At the PBE level, Ti2YScO6 (space group P3m1) shows a cell volume V (Z = 1) of 114.1 Å³.
At the PBE level, layered perovskite strontium orthotitanate shows a cell volume (Z = 2) of 195.4 Å³ and a volume per atom of 13.95 Å³.
According to optB88-vdW, Pb₂SSe (space group No. 38) has a volume of the unit cell of 234.6 Å³ and a number of formula units Z of 2.
According to r2SCAN+rVV10, thallium monosulfide (space group No. 166) has a conventional cell volume (hexagonal axes, 12 atoms) of 296.5 Å³ and a volume per atom of 24.71 Å³.
According to r2SCAN, In₃PAsSb (space group No. 44) has a cell volume V (12 atoms) of 355.7 Å³.
According to PET-MAD-S 1.6+D3(BJ) (machine-learned potential), zinc germanate (space group No. 55) has a conventional cell volume of 135.8 Å³ and a number of atoms in the cell of 14.
According to r2SCAN, Nd₂Cd₃Zn₃Ge₃ (space group No. 189) has a cell volume of 225.5 Å³ and a number of atoms in the cell of 11.
At the PBE level, titanium digermanide (space group No. 139) shows a cell volume of 98.43 Å³ and a number of formula units Z of 2.